Simulation summary

r²SCAN+rVV10 with HSE06 band edges run on vertical tellurium dioxide/molybdenum ditelluride heterostructure of monolayers (remark: this method failed a lab check: barrier for holes) finished: hole barrier from the lower sheet into the upper = 1.57 eV